{"formula": "orthorhombic NaPoSSe", "sg": "No. 22", "xc": "GGA-PBEsol", "volume of the unit cell [Å³]": 799.6, "number of atoms in the cell": 32, "volume per atom [Å³]": 24.99}
{"formula": "rock-salt AlSb", "sg": "Fm-3m", "xc": "PBE+D3(BJ)", "volume of the unit cell [Å³]": 183.2, "number of formula units Z": 4}